Computed values

AsBa2P7 (space group P1) by DFT-PBEsol → cell volume 253.7 Å³, number of formula units Z 1